Calculated properties

[HSE06] Gd5O4(TeO3)2Cl3 in C2/m: calculated band-gap energy = 4.83 eV
[r2SCAN] Li2SrSiO4 in I-42m, #121: effective mass of electrons = 0.52 mₑ
[r2SCAN] Cs4UO5 in I4/m, #87: electron occupation of the 5p subshell per cesium atom = 5.9, band center ε_5p − E_VBM of occupied Cs states = -7.91 eV, electron occupation of the 6d subshell per uranium atom = 1.8, band center ε_6d − E_VBM of occupied U states = -2.58 eV, electron occupation of the 5f subshell per uranium atom = 2.5, band center ε_5f − E_VBM of occupied U states = -1.51 eV
[r²SCAN+SOC] Zn3In2Te6 in R3, holes (remark: The undoped crystal's own electrons and holes change the coefficient by 10 μV/K or more up to 10¹⁸ per cm³ at 900 K, and the second set's often at heavier doping and lower temperature too. Those values hang on the gap, and on giving electrons and holes the same relaxation time. r2SCAN usually makes a gap too narrow. HSE06 gives these bands a gap of 1.25 eV): maximum S²σ/τ at 300 K = 5.6 ×10¹⁰ W/(m K² s), maximum S²σ/τ at 600 K = 15 ×10¹⁰ W/(m K² s), maximum S²σ/τ at 900 K = 25 ×10¹⁰ W/(m K² s)